Computed values

1. Ta2HfC3 (space group Cmcm): r2SCAN cell volume V (96 atoms) 1104 Å³
2. Be2Te3O8 (space group C2/c): r2SCAN cell volume V (52 atoms) 770.1 Å³
3. AuCuIn2O4 (space group P-6m2): PBEsol cell volume V 113.4 Å³, number of atoms in the cell 8, volume per atom 14.17 Å³
4. NbTa2N3 (space group P-62m): r2SCAN cell volume V (Z = 1) 68.22 Å³
5. Mg2CaSb2 (space group P-3m1): r2SCAN cell volume V (5 atoms) 142.6 Å³
6. RbCoF3 (space group Pm-3m): revPBE+D3 cell volume V (5 atoms) 73.30 Å³, volume per atom 14.66 Å³
7. Nb2Na2Se3O (space group P3m1): PBEsol cell volume V 140.0 Å³, number of atoms in the cell 8
8. SnTiBa2O6 (space group Fm-3m): r2SCAN cell volume V 537.8 Å³, number of atoms in the cell 40
9. Ta5Cr4Mo (space group P4/mmm): r2SCAN+rVV10 cell volume V 149.3 Å³, number of formula units Z 1
10. NpMnF6 (space group P21/m): r2SCAN cell volume V (16 atoms) 193.6 Å³
11. SnHfLi4Na4O8 (space group P-1): r2SCAN cell volume V 212.0 Å³, number of atoms in the cell 18
12. Ga7Mg8Ag16SbF56 (space group C2/m): r2SCAN cell volume V (Z = 2) 2304 Å³
13. BaPI (space group Cc): SevenNet-l3i5 (machine-learned potential) cell volume V (12 atoms) 448.7 Å³
14. GeV3OS4 (space group Pbam): r2SCAN+rVV10 cell volume V (Z = 4) 589.0 Å³
15. Pt5WV2 (space group Pbam): r2SCAN cell volume V (16 atoms) 237.4 Å³
16. NiCuAl2 (space group P4/mmm): SevenNet-0 (machine-learned potential) (remark: doubtful: it relaxed to a cell whose proportions differ from the given one's by over 8%) cell volume V 51.03 Å³, number of atoms in the cell 4, volume per atom 12.76 Å³